DFT (r2SCAN) predicts that AlGaRu2 (No. 123) has a states at the Fermi level of 0.84 per eV per atom.

DFT (r2SCAN) predicts that Al3Fe4Ge (No. 123) has a states at the Fermi level of 0.63 per eV per atom.

DFT (r2SCAN) predicts that AcPtAl4Si2 (P4/mmm) has a states at the Fermi level of 0.26 per eV per atom.

DFT (r2SCAN) gives Mg3Si2 (No. 127) a states at the Fermi level of 0.23 per eV per atom.

DFT (r2SCAN) gives Hf2Rh (No. 139) a states at the Fermi level of 0.68 per eV per atom.

r2SCAN+rVV10 gives Co2PdTa4S12 (C2/m) a states at the Fermi level of 0.030 per eV per atom.

DFT (r2SCAN) gives C2Sc4Se (No. 63) a states at the Fermi level of 0.37 per eV per atom.

DFT (r2SCAN) gives CaY2S3 (P-3m1) a states at the Fermi level of 0.30 per eV per atom.

DFT (r2SCAN) gives Ag5In5Sr2 (No. 47) a states at the Fermi level of 0.39 per eV per atom.

DFT (r2SCAN) predicts that Nb4Ta3V (No. 123) has a states at the Fermi level of 1.29 per eV per atom.

DFT (r2SCAN) predicts that AuPPd5 (No. 123) has a states at the Fermi level of 0.43 per eV per atom.

DFT (r2SCAN) gives AgCSc2 (No. 166) a states at the Fermi level of 0.42 per eV per atom.